{"compound": "ZnK₂Cl₄", "space_group": "C2/m", "method": "GGA-PBEsol", "unit-cell volume [Å³]": 346.9, "number of formula units Z": 2}
{"compound": "SnAl₄SiSe₂", "space_group": "I4̄", "method": "HSE03", "unit-cell volume [Å³]": 401.9, "number of formula units Z": 2}
{"compound": "VScPSb", "space_group": "P6₃mc", "method": "PW91", "unit-cell volume (Z = 2) [Å³]": 150.0}
{"compound": "Zr₄C₂PSe", "space_group": "P6̄m2", "method": "SevenNet-0 (machine-learned potential)", "unit-cell volume [Å³]": 130.7, "number of atoms in the cell": 8}
{"compound": "Sn₃Au₅Sr₂", "space_group": "Ibam", "method": "r²SCAN", "unit-cell volume (Z = 4) [Å³]": 980.0}
{"compound": "NiMn₄Ta₅", "space_group": "P4/mmm", "method": "MACE-MPA-0 (machine-learned potential)", "unit-cell volume (10 atoms) [Å³]": 143.4}
{"compound": "Al₅Ru₆Mn", "space_group": "Cmmm", "method": "r²SCAN", "unit-cell volume [Å³]": 317.5, "number of formula units Z": 2}
{"compound": "VCrTi2Ta2C6", "space_group": "C2", "method": "GGA-PBEsol", "remark": "doubtful: it relaxed to a cell whose proportions differ from the given one's by over 8%", "unit-cell volume [Å³]": 236.4, "number of formula units Z": 2}
{"compound": "Sr3Lu4O9", "space_group": "R3", "method": "GGA-PBEsol", "unit-cell volume (hexagonal axes, 48 atoms) [Å³]": 728.6}
{"compound": "NaAgSc2Te4", "space_group": "P4/mmm", "method": "r²SCAN", "unit-cell volume [Å³]": 213.3, "number of atoms in the cell": 8}
{"compound": "ZrMoGeS6", "space_group": "P3m1", "method": "rVV10", "unit-cell volume [Å³]": 183.9, "number of atoms in the cell": 9}
{"compound": "LaSbTe", "space_group": "P4/nmm", "method": "MACE-MPA-0 (machine-learned potential)", "unit-cell volume (Z = 2) [Å³]": 191.0}